MGGAC run on Ba2ZnO3 in #71, under uniaxial strain of +2% in the [100] direction, other dimensions fixed finished: conduction-band effective mass = 0.64 m₀
r2SCAN meta-GGA run on V4Fe3Ru in #123 finished: magnetization = 0.37 T, spin polarization at the Fermi level = 41 %
HSE06+D3(BJ) run on Li2TeCl6 in #162, Va_{Li}^{0}, 27-site supercell finished: theoretical widest band gap in the vicinity of the Fermi level = 3.382 eV, theoretical energy gap between occupied and unoccupied states = 0.000 eV
r2SCAN meta-GGA run on amorphous SiO2/largely crystalline HfO2 with an oxide layer of Ba (dose 3.6×10¹⁴ cations/cm²) (remark: a learned potential made the glass; this method failed its lab check) finished: threshold voltage shift ΔVth = -0.871 V, thickness increment Δt = 1.582 angstrom, formation energy E_f per cation (crystalline oxide reference) = -1.877 eV